Calculated properties

r2SCAN with HSE06 band edges predicts that CaBi2 in contact with 3C-SiC(100) (remark: this method failed its lab check) has an electron injection barrier of -0.17 eV and a hole injection barrier of 2.39 eV.
r2SCAN predicts that Li4Ba2SrP4 in Immm, no. 71 has a V/N of 21.5 Å3/atom.